Computed values

* Al2Ir3Ti (P4/mmm): DFT (r2SCAN) Ti 3d orbital occupancy per atom 2.8, EF-referenced center of mass of the occupied Ti 3d partial DOS -2.72 eV, Ir 5d orbital occupancy per atom 8.1, EF-referenced center of mass of the occupied Ir 5d partial DOS -3.50 eV, Al 3p orbital occupancy per atom 2.2, EF-referenced center of mass of the occupied Al 3p partial DOS -5.02 eV